r²SCAN run on IrZr3C [Cmcm, orthorhombic] finished: resistivity × MFP, worst axis = 32.3 ×10⁻¹⁶ Ω m²
r²SCAN run on MoNbB2 [Pmc2_1, orthorhombic] finished: resistivity × MFP, worst axis = 10.9 ×10⁻¹⁶ Ω m²
r²SCAN run on Zn8Au3Ca3 [Immm, orthorhombic] finished: resistivity × MFP, worst axis = 18.0 ×10⁻¹⁶ Ω m²
r²SCAN run on Zn6Ca2Sr [P6/mmm, hexagonal] finished: resistivity × MFP, worst axis = 11.8 ×10⁻¹⁶ Ω m²
r²SCAN run on Zn5Au2Ag2 [C2/m, monoclinic] finished: resistivity × MFP, worst axis = 13.1 ×10⁻¹⁶ Ω m²
r²SCAN+rVV10 run on VCu2Rb2Te4 [C222, orthorhombic] finished: resistivity × MFP, worst axis = 398 ×10⁻¹⁶ Ω m², degree of transport spin polarisation = 100 %
r²SCAN run on SnCu5Pt6 [Immm, orthorhombic] finished: resistivity × MFP, worst axis = 12.8 ×10⁻¹⁶ Ω m²
r²SCAN run on Ni6La3P5 [Pmmn, orthorhombic] finished: resistivity × MFP, worst axis = 40.3 ×10⁻¹⁶ Ω m²